First-principles data

Compound	Symmetry	Theory	Volume [Å^3/atom]
monoclinic CaN2 (calcium diazenide)	No. 15	DFT (r2SCAN)	12.9